formula; space group; theory; result
BaAu2SnS4; Pban; r²SCAN; formation energy -0.87 eV per atom
Ag3Bi4O12; Im-3; r²SCAN; average volume per atom 14.6 Å³/atom